Q: What does r²SCAN + SOC give for Ac2SF4 in R-3m?
A: The r2SCAN gap with the coupling is 4.62 eV.

Q: What does r²SCAN+rVV10 give for Ba₃SnI₂ in C2/m?
A: The mean Bader charge (Ba) is 1.29 e, the mean Bader charge (Sn) is -2.13 e and the mean Bader charge (I) is -0.87 e.

Q: What does r²SCAN give for TmBi₂O₄Cl in P4/mmm?
A: The elastic constant (C11) is 187 GPa, the elastic constant (C12) is 102 GPa, the elastic constant (C13) is 32.4 GPa, the elastic constant (C33) is 92.6 GPa, the elastic constant (C44) is 25.5 GPa and the elastic constant (C66) is 97.8 GPa.

Q: What does r²SCAN+U give for CaNiPd₃O₈ in R-3m?
A: The rms displacement along one axis at 0 K (Ca) is 0.051 Å, the rms displacement along one axis at 0 K (Ni) is 0.040 Å, the rms displacement along one axis at 0 K (Pd) is 0.030 Å and the rms displacement along one axis at 0 K (O) is 0.052 Å.

Q: What does r²SCAN give for Sr₄IrO₆ in R-3c?
A: The mean phonon frequency is 270 cm-1, the Debye temperature of the mean phonon frequency is 519 K, the widest phonon gap is 8 cm-1, the zero point energy is 50.3 meV/atom and the isochoric specific heat at 298 K is 0.364 J/(g K).

Q: What does HSE give for CsRb₂Cd₂Cl₇ in I4/mmm?
A: The theoretical band gap is 3.90 eV.

Task: estimate the r²SCAN result for Mg₆Ga₅Bi in Cmmm.
Answer: width of hyperbolic range 0.00 eV and mean interband ε2 from 800 to 2500 nm 37

Q: What does r²SCAN+rVV10 give for Rb₂TlGeBr₅ in Cmc2₁?
A: The band centre from the valence band top (filled shells, Ge 4s) is -6.68 eV, the electrons per atom (filled shells, Ge 4p) is 1.7, the electrons per atom (filled shells, Br 4p) is 5.5 and the band centre from the valence band top (filled shells, Br 4p) is -2.37 eV.

Q: What does r²SCAN+rVV10 give for Rb₂AgPS₄ in P-1?
A: The rms displacement at 298 K (P, a) is 0.114 Å, the rms displacement at 298 K (P, b) is 0.123 Å, the rms displacement at 298 K (P, c) is 0.121 Å, the rms displacement at 298 K (S, a) is 0.138 Å, the rms displacement at 298 K (S, b) is 0.150 Å and the rms displacement at 298 K (S, c) is 0.139 Å.

Task: estimate the GGA-PBEsol result for Mo₂CrSi₂ in P4/mbm.
Answer: bulk modulus 203 GPa

Task: estimate the r²SCAN with HSE06 band edges result for Fe3Lu on amorphous ZrO2 (remark: a learned potential made the glass; doubtful).
Answer: hole barrier 4.196 eV

Q: What does r²SCAN give for V₄AlSn in Cmmm?
A: The mean Bader charge (V) is 0.21 e, the mean Bader charge (Al) is 0.04 e and the mean Bader charge (Sn) is -0.90 e.